Calculated properties

Formula  Symmetry  Case  Method  Zero phonon line (electron capture at charge 0) [eV]  Relaxation energy (electron capture at charge 0) [eV]  Mean phonon energy (electron capture at charge 0) [meV]  Lower bound on the Huang Rhys factor (electron capture at charge 0)  Classical barrier to nonradiative capture (electron capture at charge 0) [eV]  Emission peak if radiative (electron capture at charge 0) [eV]
ordered BaHf0.5Ti0.5O3  P4mm  Al dopant on a Hf site  r²SCAN with HSE06 band edges  3.37  1.16  52  22.2  1.05  2.21